Calculated properties

- non-crystalline Ta2O5-Y2O3-La2O3 (22 mol% Y2O3 and 19 mol% La2O3, balance Ta2O5): r²SCAN+rVV10 (remark: a learned potential made the glass) electronic dielectric constant 4.16, static dielectric constant 20.1